We ran r²SCAN on V4Ru5In (space group P4/mmm) and found that its reflectance (450 nm) is 63 %, its reflectance (550 nm) is 60 %, its reflectance (633 nm) is 61 % and its reflectance (650 nm) is 61 %.
We ran r²SCAN on La4Pd12Zn (space group Im-3m) and found that its reflectance (450 nm) is 47 %, its reflectance (550 nm) is 48 %, its reflectance (633 nm) is 46 % and its reflectance (650 nm) is 45 %.
We ran r²SCAN on Ca2GaAl3 (space group R-3m) and found that its reflectance (450 nm) is 57 %, its reflectance (550 nm) is 52 %, its reflectance (633 nm) is 61 % and its reflectance (650 nm) is 62 %.
We ran r²SCAN on Nb4MoRu3 (space group Pmmm) and found that its reflectance (450 nm) is 61 %, its reflectance (550 nm) is 62 %, its reflectance (633 nm) is 62 % and its reflectance (650 nm) is 61 %.